{"formula": "tetragonal LuCdIn2", "sg": "P4/mmm, no. 123", "case": "element: Cd", "xc": "r2SCAN, harmonic", "upper-to-lower edge frequency ratio of the lowest phonon band gap (r2SCAN, 1 if no gap)": 1, "DFT-r2SCAN zero point energy [meV per atom]": 17.9, "vibrational entropy S_vib at 298 K (r2SCAN) [J/(mol K)]": 182.4, "r2SCAN Cd-projected mean phonon frequency ⟨ω⟩ [1/cm]": 88, "r²SCAN average force constant of cadmium [N/m]": 55, "single-axis r.m.s. atomic displacement √⟨u²⟩ of Cd at T = 0 K (r2SCAN meta-GGA) [Å]": 0.0431}
{"formula": "rock-salt lanthanum monotelluride (LaTe)", "xc": "r2SCAN, harmonic", "upper-to-lower edge frequency ratio of the lowest phonon band gap (r2SCAN, 1 if no gap)": 1.21, "DFT-r2SCAN zero point energy [meV per atom]": 18.2, "vibrational entropy S_vib at 298 K (r2SCAN) [J/(mol K)]": 92.2}
{"formula": "orthorhombic ZnAl2GeN4", "sg": "Pmn21, no. 31", "case": "element: Ge", "xc": "r2SCAN+rVV10, harmonic", "upper-to-lower edge frequency ratio of the lowest phonon band gap (r2SCAN, 1 if no gap)": 1.06, "DFT-r2SCAN zero point energy [meV per atom]": 88.5, "vibrational entropy S_vib at 298 K (r2SCAN) [J/(mol K)]": 106.4, "r2SCAN Ge-projected mean phonon frequency ⟨ω⟩ [1/cm]": 287, "r²SCAN average force constant of germanium [N/m]": 469, "single-axis r.m.s. atomic displacement √⟨u²⟩ of Ge at T = 0 K (r2SCAN meta-GGA) [Å]": 0.0323}
{"formula": "rhombohedral AgCdBr3", "sg": "R3c, no. 161", "case": "element: Ag", "xc": "r2SCAN, harmonic", "upper-to-lower edge frequency ratio of the lowest phonon band gap (r2SCAN, 1 if no gap)": 1, "DFT-r2SCAN zero point energy [meV per atom]": 16.3, "vibrational entropy S_vib at 298 K (r2SCAN) [J/(mol K)]": 250.0, "r2SCAN Ag-projected mean phonon frequency ⟨ω⟩ [1/cm]": 61, "r²SCAN average force constant of silver [N/m]": 30, "single-axis r.m.s. atomic displacement √⟨u²⟩ of Ag at T = 0 K (r2SCAN meta-GGA) [Å]": 0.0578}
{"formula": "Be2SiON2", "sg": "I-4m2", "xc": "r2SCAN, harmonic", "upper-to-lower edge frequency ratio of the lowest phonon band gap (r2SCAN, 1 if no gap)": 1, "DFT-r2SCAN zero point energy [meV per atom]": 116.9, "vibrational entropy S_vib at 298 K (r2SCAN) [J/(mol K)]": 42.0}
{"formula": "trigonal KLaTe2", "sg": "P-3m1, no. 164", "case": "element: K", "xc": "r2SCAN+rVV10, harmonic", "upper-to-lower edge frequency ratio of the lowest phonon band gap (r2SCAN, 1 if no gap)": 1, "DFT-r2SCAN zero point energy [meV per atom]": 17.5, "vibrational entropy S_vib at 298 K (r2SCAN) [J/(mol K)]": 186.4, "harmonic phonon specific heat C_ph at 298 K using the r2SCAN functional [J/(mol K)]": 98.0, "r2SCAN K-projected mean phonon frequency ⟨ω⟩ [1/cm]": 103, "RMS displacement of K along one axis at 298 K (r2SCAN+rVV10) [Å]": 0.155}
{"formula": "TaBO4", "sg": "I41/amd", "xc": "r2SCAN, harmonic", "upper-to-lower edge frequency ratio of the lowest phonon band gap (r2SCAN, 1 if no gap)": 1.04, "DFT-r2SCAN zero point energy [meV per atom]": 101.3, "vibrational entropy S_vib at 298 K (r2SCAN) [J/(mol K)]": 70.2, "harmonic phonon specific heat C_ph at 298 K using the r2SCAN functional [J/(mol K)]": 88.8}
{"formula": "tetragonal LaIn2Sn", "sg": "P4/mmm, no. 123", "xc": "r2SCAN, harmonic", "upper-to-lower edge frequency ratio of the lowest phonon band gap (r2SCAN, 1 if no gap)": 1, "DFT-r2SCAN zero point energy [meV per atom]": 16.5, "vibrational entropy S_vib at 298 K (r2SCAN) [J/(mol K)]": 191.6}
{"formula": "orthorhombic Ba3SrSn3Si", "sg": "Amm2, no. 38", "xc": "r2SCAN, harmonic", "upper-to-lower edge frequency ratio of the lowest phonon band gap (r2SCAN, 1 if no gap)": 1.05, "DFT-r2SCAN zero point energy [meV per atom]": 18.5, "vibrational entropy S_vib at 298 K (r2SCAN) [J/(mol K)]": 368.8}
{"formula": "rhombohedral CaTiO3 (calcium titanium oxide)", "sg": "R3c, no. 161", "observed": "CaTiO3 (perovskite, Pnma): standard entropy 93.63 J/(mol K) (298 K)", "xc": "r2SCAN, harmonic", "upper-to-lower edge frequency ratio of the lowest phonon band gap (r2SCAN, 1 if no gap)": 1.26, "DFT-r2SCAN zero point energy [meV per atom]": 65.4, "vibrational entropy S_vib at 298 K (r2SCAN) [J/(mol K)]": 93.5}
{"formula": "orthorhombic RbKPdP2", "sg": "Cmcm, no. 63", "case": "element: Rb", "xc": "r2SCAN+rVV10, harmonic", "upper-to-lower edge frequency ratio of the lowest phonon band gap (r2SCAN, 1 if no gap)": 1.21, "DFT-r2SCAN zero point energy [meV per atom]": 29.8, "vibrational entropy S_vib at 298 K (r2SCAN) [J/(mol K)]": 191.5, "r2SCAN Rb-projected mean phonon frequency ⟨ω⟩ [1/cm]": 65, "r²SCAN average force constant of rubidium [N/m]": 23, "single-axis r.m.s. atomic displacement √⟨u²⟩ of Rb at T = 0 K (r2SCAN meta-GGA) [Å]": 0.0579}
{"formula": "Rb2Ba2PI3", "sg": "R-3m", "case": "element: Ba", "xc": "r2SCAN+rVV10, harmonic", "upper-to-lower edge frequency ratio of the lowest phonon band gap (r2SCAN, 1 if no gap)": 1.25, "DFT-r2SCAN zero point energy [meV per atom]": 15.6, "vibrational entropy S_vib at 298 K (r2SCAN) [J/(mol K)]": 409.6, "harmonic phonon specific heat C_ph at 298 K using the r2SCAN functional [J/(mol K)]": 196.0, "r2SCAN Ba-projected mean phonon frequency ⟨ω⟩ [1/cm]": 81, "RMS displacement of Ba along one axis at 298 K (r2SCAN+rVV10) [Å]": 0.117}
{"formula": "orthorhombic NaAuS", "sg": "Cmcm, no. 63", "case": "element: Na", "xc": "r2SCAN+rVV10, harmonic", "upper-to-lower edge frequency ratio of the lowest phonon band gap (r2SCAN, 1 if no gap)": 1.17, "DFT-r2SCAN zero point energy [meV per atom]": 28.7, "vibrational entropy S_vib at 298 K (r2SCAN) [J/(mol K)]": 122.4, "r2SCAN Na-projected mean phonon frequency ⟨ω⟩ [1/cm]": 136, "r²SCAN average force constant of sodium [N/m]": 29, "single-axis r.m.s. atomic displacement √⟨u²⟩ of Na at T = 0 K (r2SCAN meta-GGA) [Å]": 0.0826}
{"formula": "hexagonal LuCuSi", "sg": "P-6m2, no. 187", "xc": "r2SCAN, harmonic", "upper-to-lower edge frequency ratio of the lowest phonon band gap (r2SCAN, 1 if no gap)": 1.57, "DFT-r2SCAN zero point energy [meV per atom]": 33.2, "vibrational entropy S_vib at 298 K (r2SCAN) [J/(mol K)]": 101.1}
{"formula": "hexagonal SrF2 (strontium fluoride)", "sg": "P-62m, no. 189", "observed": "SrF2 (Fm-3m): standard entropy 82.1 J/(mol K) (298 K)", "xc": "r2SCAN, harmonic", "upper-to-lower edge frequency ratio of the lowest phonon band gap (r2SCAN, 1 if no gap)": 1, "DFT-r2SCAN zero point energy [meV per atom]": 39.5, "vibrational entropy S_vib at 298 K (r2SCAN) [J/(mol K)]": 84.6}
{"formula": "Sr2HgS3", "sg": "C2/m", "case": "element: Sr", "xc": "r2SCAN, harmonic", "upper-to-lower edge frequency ratio of the lowest phonon band gap (r2SCAN, 1 if no gap)": 1.32, "DFT-r2SCAN zero point energy [meV per atom]": 28.8, "vibrational entropy S_vib at 298 K (r2SCAN) [J/(mol K)]": 228.6, "harmonic phonon specific heat C_ph at 298 K using the r2SCAN functional [J/(mol K)]": 141.0, "r2SCAN Sr-projected mean phonon frequency ⟨ω⟩ [1/cm]": 117}
{"formula": "hexagonal CsV3O6(SeO3)(TeO3)", "sg": "P63, no. 173", "xc": "r2SCAN, harmonic", "upper-to-lower edge frequency ratio of the lowest phonon band gap (r2SCAN, 1 if no gap)": 1.08, "DFT-r2SCAN zero point energy [meV per atom]": 71.6, "vibrational entropy S_vib at 298 K (r2SCAN) [J/(mol K)]": 367}
{"formula": "cubic Pd2CuZn", "sg": "Fm-3m, no. 225", "case": "element: Cu", "xc": "r2SCAN, harmonic", "upper-to-lower edge frequency ratio of the lowest phonon band gap (r2SCAN, 1 if no gap)": 1, "DFT-r2SCAN zero point energy [meV per atom]": 28.6, "vibrational entropy S_vib at 298 K (r2SCAN) [J/(mol K)]": 139.2, "r2SCAN Cu-projected mean phonon frequency ⟨ω⟩ [1/cm]": 173, "r²SCAN average force constant of copper [N/m]": 121, "single-axis r.m.s. atomic displacement √⟨u²⟩ of Cu at T = 0 K (r2SCAN meta-GGA) [Å]": 0.0423}
{"formula": "LuAgSe2", "sg": "P-3m1", "xc": "r2SCAN+rVV10, harmonic", "upper-to-lower edge frequency ratio of the lowest phonon band gap (r2SCAN, 1 if no gap)": 1.1, "DFT-r2SCAN zero point energy [meV per atom]": 20.7, "vibrational entropy S_vib at 298 K (r2SCAN) [J/(mol K)]": 175.6}
{"formula": "tetragonal VSi2 (vanadium disilicide)", "sg": "I4/mmm, no. 139", "observed": "VSi2 (P6222): standard entropy 14 cal/(mol K) (298 K), heat capacity 15.379 cal/(mol K) (298 K)", "xc": "r2SCAN, harmonic", "upper-to-lower edge frequency ratio of the lowest phonon band gap (r2SCAN, 1 if no gap)": 1, "DFT-r2SCAN zero point energy [meV per atom]": 55.6, "vibrational entropy S_vib at 298 K (r2SCAN) [J/(mol K)]": 56.4, "harmonic phonon specific heat C_ph at 298 K using the r2SCAN functional [J/(mol K)]": 62.7}
{"formula": "ScCo3C", "sg": "Pm-3m", "xc": "r2SCAN, harmonic", "upper-to-lower edge frequency ratio of the lowest phonon band gap (r2SCAN, 1 if no gap)": 1.69, "DFT-r2SCAN zero point energy [meV per atom]": 52.0, "vibrational entropy S_vib at 298 K (r2SCAN) [J/(mol K)]": 121.0}
{"formula": "half-Heusler HfPtSn", "xc": "r2SCAN, harmonic", "upper-to-lower edge frequency ratio of the lowest phonon band gap (r2SCAN, 1 if no gap)": 1.08, "DFT-r2SCAN zero point energy [meV per atom]": 25.4, "vibrational entropy S_vib at 298 K (r2SCAN) [J/(mol K)]": 111.6}
{"formula": "hexagonal TlScS2", "sg": "P63/mmc, no. 194", "case": "element: Tl", "xc": "r2SCAN+rVV10, harmonic", "upper-to-lower edge frequency ratio of the lowest phonon band gap (r2SCAN, 1 if no gap)": 1, "DFT-r2SCAN zero point energy [meV per atom]": 32.4, "vibrational entropy S_vib at 298 K (r2SCAN) [J/(mol K)]": 143.2, "harmonic phonon specific heat C_ph at 298 K using the r2SCAN functional [J/(mol K)]": 92.8, "r2SCAN Tl-projected mean phonon frequency ⟨ω⟩ [1/cm]": 46, "RMS displacement of Tl along one axis at 298 K (r2SCAN+rVV10) [Å]": 0.146}
{"formula": "tetragonal Cs2RbNpO5", "sg": "P4/mmm, no. 123", "xc": "r2SCAN, harmonic", "upper-to-lower edge frequency ratio of the lowest phonon band gap (r2SCAN, 1 if no gap)": 1.04, "DFT-r2SCAN zero point energy [meV per atom]": 41.9, "vibrational entropy S_vib at 298 K (r2SCAN) [J/(mol K)]": 308.7, "harmonic phonon specific heat C_ph at 298 K using the r2SCAN functional [J/(mol K)]": 195.3}